DFT results

When W₂Mn₄Al₃C₃ (C2/c, No. 15) is calculated with r2SCAN, the N(EF) with SOC is 0.34 per eV per atom and the E_coh (SOC) is 5.26 eV/atom.